r2SCAN gives Fe2RhO in P3m1 a total spin moment per formula unit of 0.00 μB.

r2SCAN gives KPt5 in P6/mmm a total magnetic moment of 0.00 μB per formula unit.

BEEF-vdW gives spinel LiTi$_2$O$_4$ in Fd$\bar{3}$m a net magnetic moment of 0.00 μB/formula unit.

r2SCAN predicts that Ga1 Mn5 Pt6 in Immm has a total magnetic moment of 4.35 μB/formula unit.

r2SCAN gives antiperovskite Ni$_3$ZnC a total magnetization of 0.00 μB per formula unit.

r2SCAN gives ZnRh$_2$O$_4$ spinel a total spin moment of 0.00 μB/formula unit.

revTPSS gives ZnNi$_2$O$_4$ spinel a net magnetic moment of 2.00 μB per formula unit.

r2SCAN+U predicts that Mn1 O7 Sc3 in P2$_1$ has a magnetic moment per formula unit of 0.00 μB.

r2SCAN predicts that V7Fe6B8 in P6/m has a net moment of 0.00 μB/formula unit.

r2SCAN+rVV10 gives Cr1 S4 Zn2 in P1 (remark: not the ground state) a total spin moment per formula unit of 2.00 μB.

r2SCAN predicts that GdScSi in I4/mmm has a magnetic moment per formula unit of 8.06 μB.

r2SCAN predicts that Al6 Ca10 N30 Si13 in P1 has a total magnetization of 0.00 μB per formula unit.